r2SCAN run on GdAu₃Al₇ in R-3c finished: largest magnetic moment from the spin density integrated over an atomic sphere = 7.13 μ_B, energy by which the best altermagnetic configuration is favored over the best non-altermagnetic one = -4.4 meV per magnetic atom
r2SCAN run on La₂Co₃RuAs₄ in P-4m2 finished: plasma energy ħω_p = 2.87 eV, rms electron group velocity at E_F = 3.17 ×10⁵ m/s, λ × ρ_0 = 20.5 ×10⁻¹⁶ Ω m², smallest principal plasma frequency = 1.65 eV, ħω_p (max) = 3.32 eV, ρλ product along the best axis = 15.6 ×10⁻¹⁶ Ω m²
HSE06 run on Rh₈Cu in I4/mmm, (100) surface plane, 8.0-Å-thick slab finished: calculated band gap E_g = 0.00 eV
HSE06+BSE run on Si₂H₄O₂SSe in Pc, at 2 GPa finished: binding energy of the lowest Q = 0 exciton = 1.310 eV, spectral position of the lowest-energy bright exciton = 3.918 eV, RI at 589 nm (incl. excitons) = 2.258